Simulation summary

crystal; space group; method; E_above_hull [meV per atom]; density ρ [g cm⁻³]; formation enthalpy with spin-orbit coupling [eV per atom]; lab value
BiFeO3; No. 148; r2SCAN+U; 72; 6.66; -1.392; BiFeO3 (perovskite, R3c): density = 8.331 g/cm³ (from unit-cell volume)